Computed values

DFT-r2SCAN predicts that Ti₂Pd₂Sn (Cmcm, orthorhombic) has an electrons per atom (filled shells, Sn 5p) of 3.0 and a band centre from the Fermi level (filled shells, Sn 5p) of -3.50 eV.
BLYP gives a neutral Co vacancy in NbCo2Al3 (P4/mmm) (24-atom cell) a density of states within about 0.4 eV of the Fermi level of 0.529 states/eV per atom.
DFT-r2SCAN gives SrTa₂Nb₂O₆ (P4/mmm, tetragonal) a bulk modulus of 218 GPa.
DFT-r2SCAN gives SrAgP3O9 (P-1) an elastic constant (C11) of 158 GPa, an elastic constant (C12) of 38.9 GPa, an elastic constant (C13) of 42.2 GPa, an elastic constant (C22) of 95.4 GPa, an elastic constant (C23) of 37.9 GPa and an elastic constant (C33) of 76.1 GPa.
DFT-r2SCAN gives Rb2Li2PbO4 (C2/m) an energy above hull of 0.0 meV/atom, a cohesive energy of 3.67 eV/atom, a density of 5.83 g/cm³ and a formation energy with spin-orbit coupling of -1.547 eV/atom.
DFT-r2SCAN gives a neutral Te-on-Hf antisite in HfZrCTe (P6₃mc, hexagonal) (periodic cell with 32 atoms) a mean outward shift of the defect site's first shell of neighbours of 0.201 Å and a largest shift of a host atom of 0.213 Å.
DFT-r2SCAN gives TaMnFeAl (F-43m) a states at the Fermi level per eV per atom of its element (Ta 5d) of 0.41, a states at the Fermi level per eV per atom of its element (Mn 3d) of 0.36, a states at the Fermi level per eV per atom of its element (Fe 3d) of 0.44 and a states at the Fermi level per eV per atom of its element (Al 3p) of 0.15.
DFT-r2SCAN predicts that RbLaGe(CN₂)₄ (I4̄, tetragonal) has an electrons per atom (filled shells, Ge 4s) of 0.7, a band centre from the valence band top (filled shells, Ge 4s) of -9.42 eV, an electrons per atom (filled shells, Ge 4p) of 1.3, a band centre from the valence band top (filled shells, Ge 4p) of -5.90 eV, an electrons per atom (filled shells, C 2p) of 2.0 and a band centre from the valence band top (filled shells, C 2p) of -4.35 eV.
DFT-r2SCAN predicts that amorphous Cu64P23Ti13 (remark: a learned potential made the glass; the alloy has partly unmixed) has a harmonic heat capacity (100 K) of 0.269 J/(g K), a harmonic heat capacity (150 K) of 0.348 J/(g K), a harmonic heat capacity (200 K) of 0.389 J/(g K), a harmonic heat capacity (250 K) of 0.412 J/(g K), a harmonic heat capacity (300 K) of 0.426 J/(g K) and a harmonic heat capacity (400 K) of 0.441 J/(g K).
r²SCAN+U predicts that a random alloy of LaNi₀.₇₅Fe₀.₂₅O₃ (R3̄c, rhombohedral) (remark: One of its two starts of the spins gave no result, and may have been far lower, so its energies are only upper limits) has a formation energy of -2.57 eV/atom.
DFT-r2SCAN gives RbSrMg₄ (F4̄3m, cubic) a volume of 33.7 Å³/atom.
r²SCAN+rVV10 shifted to the HSE06 gap gives C₁₅H₁₀ClFO (P1̄, triclinic) a refractive index at long wavelengths of 1.91, an electronic permittivity of 3.66, a refractive index at 589 nm of 2.04, a birefringence at long wavelengths of 0.674, a birefringence at 589 nm of 0.897 and an onset of direct absorption at 1 per μm of 3.07 eV.